We ran r2SCAN+rVV10 with HSE06 band edges on a CaPtO3(011) (Cmcm)/MgSe2(100) (Pa-3) heterostructure and found that its valence band step from MgSe2 to CaPtO3 is -0.734 eV and its conduction band step from MgSe2 to CaPtO3 is -0.291 eV. We ran r2SCAN + SOC on Cr3Rh2Ir3 (Immm, #71) and found that its MAE density is 6.68 MJ/m³, its magnetic anisotropy field HK is 73 T, its magnetic hardness parameter is 12.58, its theoretical maximum energy product is 11 kJ/m³ and its spin contribution to the magnetization is 0.23 T. We ran HSE on Sr4Zr3TiO12 (P-1, #2) and found that its calculated band-gap energy is 4.2 eV. When a (201)-oriented Zr3Si surface (P42/n, #86) is calculated with r2SCAN+rVV10, the work function φ is 3.5 eV.